When MgMnO$_4$Zn in Imma (300 K) is calculated with r2SCAN+U, the 50% quantile of the κ$_L$-weighted phonon frequency distribution for a 100 nm grain size is 111 1/cm and the 90% quantile of the κ$_L$-weighted phonon frequency distribution for a 100 nm grain size is 338 1/cm.
We ran r2SCAN+U on Cr$_2$Ga$_4$O$_9$ in P-3c1 (600 K) and found that its 50% quantile of the κ$_L$-weighted phonon frequency distribution for a 100 nm grain size is 94 1/cm and its 90% quantile of the κ$_L$-weighted phonon frequency distribution for a 100 nm grain size is 228 1/cm.
We ran r²SCAN on ErZn$_2$ in Imma (remark: 4f moments left out) and found that its magnetic moment is 0.00 μ_B/atom.
We ran r2SCAN + SOC on C$_7$H$_{10}$N$_2$O$_6$ in C2/c and found that its spin splitting ΔE$_{VB}$ is 0.00 meV, its α (VB spin splitting) is 0.00 eV Å, its CB spin splitting is 0.00 meV and its linear spin-splitting coefficient of the conduction band is 0.00 eV Å.
We ran r²SCAN on Ga$_2$HfIr in Cmcm and found that its CIELAB lightness is 76, its CIELAB a* (+ red, − green) is 4, its CIELAB b* (+ yellow, − blue) is 3 and its chroma C* is 5.
When PdRhZr$_4$ in Cmmm is calculated with r²SCAN, the modulus of rigidity is 51.9 GPa, the Young's modulus is 138 GPa, the Poisson's ratio is 0.33, the volumetric mass density is 8.09 g/cm3, the hydrostatic bulk modulus is 135 GPa and the elastic anisotropy (universal index) is 0.12.
When Cl$_6$LiNaPa in P-31c is calculated with HSE06, the computed direct gap E$_g$^dir is 3.43 eV.
We ran r²SCAN on neutral Sb on the P site ($\mathrm{Sb_{P}}$) in ordered InP$_{0.25}$As$_{0.5}$Sb$_{0.25}$ in P-42m (32 atoms/cell) and found that its avg. 1NN radial relaxation around the defect (+ outward, − inward) is 0.202 Å and its maximum atomic displacement in the host lattice is 0.203 Å.